Q: What does r2SCAN give for Dy₂Li₃S₆Sm [C2/m] (remark: 4f levels left out)?
A: The calculated least direct gap is 2.73 eV.

Task: estimate the r2SCAN result for TiNi4Ir [C2/m].
Answer: magnetisation 0.096 T and spin polarisation at Fermi level 2 %

Task: estimate the LDA result for ordered Cd₀.₄Zn₀.₆S₀.₆Se₀.₄ [R3m].
Answer: volume 22 Å³/atom

Task: estimate the r2SCAN+rVV10 result for gamma-AsNaSe₂.
Answer: shear modulus 9.8 GPa, Young's modulus 25.6 GPa, Poisson ratio 0.30, density 4.16 g/cm³, hydrostatic bulk modulus 21.1 GPa and universal anisotropy index 2.5

Q: What does r2SCAN give for half-Heusler BiErNi?
A: The elastic Debye temperature is 261.7 K.

Q: What does r2SCAN give for Ca₂FeIr₄Si₃ [P4̄m2]?
A: The mean Bader charge (Ca) is 1.43 e, the mean Bader charge (Fe) is 0.58 e, the mean Bader charge (Ir) is -1.70 e and the mean Bader charge (Si) is 1.12 e.

Q: What does r2SCAN give for CoSc₃Sn₂ [Pnma]?
A: The field gradient Vzz (Co) is 8.33 ×10²¹ V/m², the field gradient's asymmetry (Co) is 0.20, the quadrupole coupling size (Co) is 84.6 MHz and the highest NQR line (Co) is 18.1 MHz.

Q: What does r2SCAN+rVV10 give for Cs₄CuKSb₂ [R3̄m]?
A: The formation energy is -0.5 eV/atom.